DFT results

| Formula | Symmetry | Case | Functional | Remark | net spin moment [μB/atom] |
|---|---|---|---|---|---|
| mu-Mo<sub>6</sub>Co<sub>7</sub> | - | +2.4% axial strain in the [0001] direction | PBEsol | - | 0.14 |
| ordered Mg<sub>0.25</sub>Zn<sub>0.75</sub>O | Cm | - | r²SCANh | - | 0.00 |
| V-Ir-Co-Ga compound VIrCoGa | F-43m | - | N12 | - | 0.50 |
| Mn-Ir-Al compound MnIr<sub>2</sub>Al<sub>4</sub> | R-3m | - | r2SCAN | - | 0.48 |
| zircon-type ytterbium phosphate | - | - | rVV10 | - | 0.17 |
| CsCuAsO<sub>4</sub> | C2/m | - | r²SCAN+U | - | 0.00 |
| Mg6FeO8 | Fm-3m | - | r²SCAN+U | - | 0.00 |
| Ni-Cu compound Ni<sub>2</sub>Cu | C2/c | (001) surface plane, d<sub>slab</sub> = 8.1 Å | r2SCAN | - | 0.45 |
| Mn2Pd12BiSb | I4/mmm | spins ferromagnetic | MS0 | - | 0.66 |
| Ti-Au-Al compound Ti<sub>6</sub>AuAl<sub>5</sub> | P2/m | - | r2SCAN | - | 0.00 |
| radium copper chloride Ra<sub>2</sub>CuCl<sub>6</sub> | P2<sub>1</sub>/c | - | r²SCAN+rVV10 | - | 0.11 |
| MoMn5Co6 | Immm | - | r2SCAN | - | 1.94 |
| Hf<sub>2</sub>Ta<sub>2</sub>C<sub>2</sub>AsP | Pm | - | r2SCAN | - | 0.00 |
| scandium cobalt telluride Sc<sub>4</sub>CoTe | P2<sub>1</sub>/m | - | r2SCAN | - | 0.00 |
| CoGeTeO<sub>6</sub> | P-31c | - | r²SCAN+U | - | 0.00 |
| uranium palladium antimonide UPdSb<sub>2</sub> | P4/nmm | - | r2SCAN | - | 0.00 |
| lithium copper tungsten oxide Li<sub>4</sub>CuWO<sub>6</sub> | C2 | - | r2SCAN | - | 0.00 |
| vanadium manganese germanide V<sub>5</sub>Mn<sub>6</sub>Ge | Cmmm | - | r2SCAN | - | 0.42 |
| Ni-Ru compound Ni<sub>5</sub>Ru<sub>2</sub> | C2/c | - | r2SCAN | the magnetic order is undecided | 0.57 |
| magnesium zinc chromium oxide Mg<sub>6</sub>ZnCrO<sub>8</sub> | P4/mmm | - | r²SCAN+U | - | 0.00 |
| calcium bismuth palladium oxide Ca<sub>2</sub>BiPdO<sub>6</sub> | P2<sub>1</sub>/c | - | r2SCAN | - | 0.00 |
| CrCu2In | Fm-3m | - | PBEsol | - | 0.83 |
| scandium vanadium ruthenium boride ScV<sub>2</sub>Ru<sub>5</sub>B<sub>2</sub> | Cmmm | - | r2SCAN | - | 0.00 |
| vanadium gallium phosphide V<sub>12</sub>Ga<sub>3</sub>P | Pmmm | - | r2SCAN | - | 0.00 |